Computed values

At the r2SCAN level, LaUSb₂S₂ in P4/nmm, No. 129 (remark: the magnetic order is undecided) shows a net magnetization of 0.5 μB/atom.